DFT results

DFT (r2SCAN) run on hexagonal Mn3Ge (P63/mmc), (20-21) surface finished: surface energy = 1.32 J/m²
r2SCAN+rVV10 run on CdHg2AgLiTe4(110) slab (P-42m) (remark: perhaps lowered by a distortion) finished: surface energy = 0.35 J/m²
DFT (r2SCAN) run on GaSiAs(010) slab (Imm2), alternative slab cut finished: surface energy = 0.71 J/m²
optPBE-vdW run on Pd2RhY3Mg3(10-10) slab (P-62m), t_film = 19.0 Å (remark: doubtful: it includes the strain energy of another functional's geometry) finished: surface energy = 1.18 J/m²
DFT (r2SCAN) run on Ga2MgTb2(301) slab (P4/mbm) finished: surface energy = 1.26 J/m²
HSEsol run on NaRb2As(11-20) slab (P6_3/mmc), t_film = 10.8 Å (remark: doubtful: it includes the strain energy of another functional's geometry) finished: surface energy = 0.30 J/m²
r2SCAN+rVV10 run on Ga2Ag2Te3S(110) slab (C2) finished: surface energy = 0.42 J/m²
hybrid DFT (HSE06) run on Ti3MgO6(11-20) slab (R-3), t_film = 5.2 Å finished: surface energy = 1.16 J/m²